r2SCAN meta-GGA gives BaZr2O5 (space group Cmmm) a unit cell volume (16 atoms) of 230.6 Å³ and a volume per atom of 14.41 Å³.